DFT results

Cs4ON10 (C2) by r2SCAN+rVV10 -> ΔEf -0.35 eV per atom
Cu3NbS4(110) on a LaFeO3(100) substrate by r2SCAN+rVV10 -> shortest interatomic distance across the interface 1.94 Å
KAg(NO3)2 (P21/c) by r²SCAN -> elastic stiffness constant C46 0.1 GPa
R-3m YOF(0001) on P42/mnm SnO2(100) by r2SCAN+rVV10 with HSE06 band edges -> VBO (YOF relative to SnO2) 0.61 eV, CBO (YOF relative to SnO2) 4.42 eV
Na2Cu2ZrO4 (C2/m) by SevenNet-0 (machine-learned potential) -> shear modulus (VRH average) 24.15 GPa, Young's modulus (Voigt–Reuss–Hill average) 65.60 GPa, νH 0.358, isotropic aggregate VP 4.934 km/s, isotropic aggregate VS 2.318 km/s, θD from the mean sound velocity 326.4 K
NaInGeSe4 (103) (I-4) by r2SCAN+rVV10 -> specific surface energy 0.53 J m⁻²
Y4Co2Sn5 (C2/m), -0.5% biaxial strain in the (010) plane by HSE -> computed E_gap 0.00 eV
MnNi2CuN (P4/mmm) by r²SCAN -> Drude plasma frequency 2.28 eV, Fermi velocity vF (rms) 2.45 ×10⁵ m/s, electrical resistivity times electron MFP 26.4 ×10⁻¹⁶ Ω m², smallest principal plasma frequency 2.19 eV, max. plasma freq. 2.33 eV, best-axis ρλ 24.4 ×10⁻¹⁶ Ω m²